| Compound | Symmetry | System | Functional | Remark | Result |
|---|---|---|---|---|---|
| pyrochlore Cd2Sb2O7 | - | - | HSE06 | - | calculated least direct gap 2.38 eV; calculated band gap with spin-orbit coupling 2.24 eV; calculated least direct gap with spin-orbit coupling 2.35 eV |
| Nb3Rh | Fm-3m | - | HSE06 | - | lowest optical phonon at the zone centre (negative if imaginary) 171.9 cm⁻¹ |
| K2RuO3(OH)2 | P212121 | - | r²SCAN | - | shear modulus 13.8 GPa; Young's modulus 36.0 GPa; Poisson ratio 0.30; density 3.10 g/cm³; hydrostatic bulk modulus 30.4 GPa; universal anisotropy index 0.35 |
| Zn2Na2Si2O7 | Ama2 | holes | HSE06 with spin–orbit coupling | - | Seebeck coefficient at 900 K (doping 1e+18 per cm³) 835 μV/K; Seebeck coefficient at 900 K (doping 1e+19 per cm³) 637 μV/K; Seebeck coefficient at 900 K (doping 1e+20 per cm³) 438 μV/K; Seebeck coefficient at 900 K (doping 1e+21 per cm³) 239 μV/K |
| GaAuNi | Cmcm | - | r²SCAN | - | quadrupole coupling size (Ga) 26.4 MHz; highest NQR line (Ga) 15.2 MHz |
| amorphous Al61Hf39 oxide | - | - | r²SCAN with HSE06's shift | a learned potential made the glass | calculated Tauc gap 5.795 eV; refractive index at 633 nm 1.871 |
| Hf4ZnGaC2 | P-6m2 | - | PBEsol | - | bulk modulus 141 GPa |
| WAlBaNaO6(112) | P4_2/mmc | - | r²SCAN | may be polar | surface energy 2.94 J/m2 |